Simulation summary

We ran r²SCAN on Zn2Te3O7(TeO3) [Pnma] and found that its formation energy is -1.22 eV/atom. When Ba<sub>3</sub>PtO<sub>4</sub> [#139] is calculated with r²SCAN, the formation energy is -2.29 eV/atom.